[r2SCAN] ScTi₂SnC (scandium titanium tin carbide) (P4/mmm, tetragonal): field gradient Vzz (Sc) = -8.77 ×10²¹ V/m², field gradient's asymmetry (Sc) = 0.00, quadrupole coupling size (Sc) = 46.7 MHz, highest NQR line (Sc) = 10.0 MHz, field gradient Vzz (Ti) = -12.7 ×10²¹ V/m², field gradient's asymmetry (Ti) = 0.05